Calculated properties

1. YGa3N4 (Cm): r2SCAN meta-GGA κ_lat along the a axis at 300 K from the phonon Boltzmann equation in r2SCAN 20.71 W/m·K, κ_lat,b (300 K, BTE, r2SCAN) 35.34 W/m·K, phonon thermal conductivity along the c axis at 300 K from r2SCAN Boltzmann transport calculations 17.79 W/m·K, thermal-conductivity-weighted median phonon mean free path at 300 K from r2SCAN BTE calculations 55.0 nm, average LTC at 300 K excluding isotope scattering, from r2SCAN Boltzmann transport calculations 24.72 W/m·K, proportion of heat-carrying phonon scattering due to four-phonon interactions in an r2SCAN BTE calculation at 300 K 3.0 %
2. tetragonal lead titanium oxide (P4mm, no. 99): r2SCAN meta-GGA κ_lat along the a axis at 300 K from the phonon Boltzmann equation in r2SCAN 6.66 W/m·K, κ_lat,b (300 K, BTE, r2SCAN) 6.66 W/m·K, phonon thermal conductivity along the c axis at 300 K from r2SCAN Boltzmann transport calculations 3.69 W/m·K, thermal-conductivity-weighted median phonon mean free path at 300 K from r2SCAN BTE calculations 24.0 nm, average LTC at 300 K excluding isotope scattering, from r2SCAN Boltzmann transport calculations 5.69 W/m·K, proportion of heat-carrying phonon scattering due to four-phonon interactions in an r2SCAN BTE calculation at 300 K 14.0 % [lab value: thermal conductivity = 2 W/(m K) (single crystal)]